{"formula": "TiGeO4", "sg": "I-4", "xc": "rigid-ion Morse (force field)", "remark": "doubtful", "conventional cell volume [Å³]": 264.2, "number of formula units Z": 2, "volume per atom [Å³]": 22.02}
{"formula": "Cd2SeTe", "sg": "P3m1", "xc": "GGA-PBE", "conventional cell volume [Å³]": 132.3, "number of formula units Z": 1}
{"formula": "Mn3V3O8", "sg": "P1", "xc": "r²SCAN", "conventional cell volume [Å³]": 306.6, "number of formula units Z": 2}
{"formula": "RbHg3F9", "sg": "P6/mmm", "xc": "r²SCAN", "conventional cell volume (13 atoms) [Å³]": 248.4}
{"formula": "TaO", "sg": "P4/nmm", "xc": "OFR2", "conventional cell volume (Z = 2) [Å³]": 45.38}
{"formula": "LiPbPuBr6", "sg": "P-31c", "xc": "r2SCAN+U", "conventional cell volume (Z = 2) [Å³]": 589.7}
{"formula": "CdLuAlSe3Te", "sg": "P1", "xc": "GGA-PBEsol", "conventional cell volume (7 atoms) [Å³]": 204.6}
{"formula": "cementite (Fe3C)", "sg": "Pnma", "xc": "GGA-PBE", "conventional cell volume (16 atoms) [Å³]": 151.2}
{"formula": "cubic SrTiO3", "xc": "HSE06", "conventional cell volume [Å³]": 59.05, "number of atoms in the cell": 5}
{"formula": "RbBe2BO3F2", "sg": "R32", "xc": "GGA-PBEsol", "conventional cell volume (hexagonal axes) [Å³]": 339.4, "number of atoms in the cell": 27, "volume per atom [Å³]": 12.57}
{"formula": "Cr2MoFe", "sg": "Fm-3m", "xc": "GGA-PBEsol", "remark": "not the ground state", "conventional cell volume [Å³]": 194.5, "number of atoms in the cell": 16}
{"formula": "Ag2YTe2F", "sg": "Cmmm", "xc": "GGA-PBEsol", "conventional cell volume (12 atoms) [Å³]": 300.7}